Computed values

Task: estimate the PBE result for CoNi3O4 [Cmmm].
Answer: volume of the unit cell 151.9 Å³, number of formula units Z 2 and volume per atom 9.497 Å³

Q: What does CAM-B3LYP+SOC give for rhombohedral Mg1 S2 Se2 Zn3 [R3m]?
A: The volume of the unit cell (hexagonal axes, 24 atoms) is 533.9 Å³.

Q: What does BLYP give for monoclinic ScTaO4 (scandium orthotantalate) [C2/m]?
A: The unit cell volume is 343.7 Å³ and the number of atoms in the cell is 24.

Task: estimate the r²SCAN+U result for orthorhombic Ge1 Hf2 O6 [P212121].
Answer: unit cell volume (36 atoms) 391.3 Å³

Task: estimate the rev-vdW-DF2 result for monoclinic Ge2 Pt1 Se2 Te2 [C2/m].
Answer: unit cell volume (Z = 2) 352.4 Å³

Q: What does PBEsol+D3(BJ) give for tetragonal Bi1 Ga2 P1 [I-42d]?
A: The volume of the unit cell (Z = 4) is 393.7 Å³.

Q: What does r²SCAN+rVV10 give for rhombohedral elemental bismuth [R-3m]?
A: The unit cell volume (hexagonal axes) is 213.5 Å³ and the number of atoms in the cell is 6.

Q: What does MACE-MPA-0 (machine-learned potential) give for tetragonal Co1 In1 Re1 [I4mm]?
A: The volume of the unit cell is 89.62 Å³ and the number of formula units Z is 2.

Task: estimate the r²SCAN+rVV10 result for La2PbTiO6 [R-3].
Answer: unit cell volume (hexagonal axes) 442.3 Å³ and number of atoms in the cell 30

Q: What does WC give for 4H-zinc monosulfide?
A: The unit cell volume is 152.5 Å³ and the number of formula units Z is 4.

Task: estimate the r2SCAN result for monoclinic Al3 B2 Li1 O10 Si1 [P21].
Answer: cell volume 267.9 Å³ and number of atoms in the cell 34

Task: estimate the r²SCAN+rVV10 result for triclinic MgCO3·5H2O [P1].
Answer: conventional cell volume (20 atoms) 164.4 Å³

Task: estimate the rev-vdW-DF2 result for Sn2SSe [Pmn21].
Answer: cell volume 207.5 Å³ and number of atoms in the cell 8

Task: estimate the r2SCAN result for fluorite-type CoSi2 [Fm-3m].
Answer: cell volume V (12 atoms) 151.6 Å³

Task: estimate the PBE result for CsNiFeAs2 [I-4m2].
Answer: unit cell volume 223.6 Å³ and number of atoms in the cell 10

Q: What does LDA give for hexagonal TaN (tantalum(III) nitride) [P-62m]?
A: The volume of the unit cell (6 atoms) is 66.02 Å³.